hexagonal SrMgOTe in P63mc / hybrid DFT (HSE06) / elastic constant C13 30.08 GPa / elastic constant C33 72.56 GPa / elastic constant C44 26.65 GPa / Poisson's ratio (Hill average) 0.279 / longitudinal speed of sound in a polycrystal 4.314 km/s / transverse speed of sound in a polycrystal 2.390 km/s
rhombohedral Sr2PdAl in R3m / DFT-PBEsol / elastic constant C13 13.80 GPa / elastic constant C33 26.17 GPa / elastic constant C44 5.75 GPa / Drude plasma energy (mean over directions) 3.893 eV / Drude plasma energy (in the basal plane) 4.098 eV / Drude plasma energy (along c) 3.446 eV
YInS2 in R-3m / WC / elastic constant C13 34.46 GPa / elastic constant C33 100.5 GPa / elastic constant C44 30.64 GPa / Poisson's ratio (Hill average) 0.261 / longitudinal speed of sound in a polycrystal 4.482 km/s / transverse speed of sound in a polycrystal 2.549 km/s
hexagonal TaCu in P-6m2 / HSE12s+SOC / elastic constant C13 68.50 GPa / elastic constant C33 269.1 GPa / elastic constant C44 43.03 GPa / Poisson's ratio (Hill average) 0.340 / longitudinal speed of sound in a polycrystal 4.160 km/s / transverse speed of sound in a polycrystal 2.049 km/s
rhombohedral Li2ZrI6 in R-3 / rVV10 / elastic constant C13 8.21 GPa / elastic constant C33 28.68 GPa / elastic constant C44 7.14 GPa / Poisson's ratio (Hill average) 0.265
tetragonal WCo2Zn in P4/mmm / HSE12 / elastic constant C13 166.2 GPa / elastic constant C33 312.3 GPa / elastic constant C44 159.6 GPa / Poisson's ratio (Hill average) 0.269 / longitudinal speed of sound in a polycrystal 5.635 km/s / transverse speed of sound in a polycrystal 3.170 km/s
tetragonal TaRhPt2 in P4/mmm / DFT-PBEsol / elastic constant C13 223.8 GPa / elastic constant C33 437.7 GPa / elastic constant C44 173.6 GPa / Poisson's ratio (Hill average) 0.292 / longitudinal speed of sound in a polycrystal 5.111 km/s / transverse speed of sound in a polycrystal 2.769 km/s
tetragonal ordered GaP0.5As0.25Sb0.25 in P-42m / DFT (r2SCAN) / elastic constant C13 50.91 GPa / elastic constant C33 117.3 GPa / elastic constant C44 58.64 GPa / Poisson's ratio (Hill average) 0.235 / Vickers hardness (empirical estimate) 7.104 GPa / longitudinal speed of sound in a polycrystal 5.278 km/s
Mg2GeO4 in P-3m1 / DFT-PBEsol / elastic constant C13 60.55 GPa / elastic constant C33 321.7 GPa / elastic constant C44 62.85 GPa / Poisson's ratio (Hill average) 0.266 / longitudinal speed of sound in a polycrystal 7.035 km/s / transverse speed of sound in a polycrystal 3.973 km/s; vs observed: Mg2GeO4 (olivine structure, Pnma): longitudinal speed of sound = 7.31 km/s (polycrystal, bulk density 4.038 g/cm3), transverse speed of sound = 4.16 km/s (polycrystal, bulk density 4.038 g/cm3)
SrPdSb in P-6m2 / hybrid DFT (HSE06) / elastic constant C13 32.59 GPa / elastic constant C33 52.69 GPa / elastic constant C44 22.01 GPa / Poisson's ratio (Hill average) 0.362 / longitudinal speed of sound in a polycrystal 3.515 km/s / transverse speed of sound in a polycrystal 1.635 km/s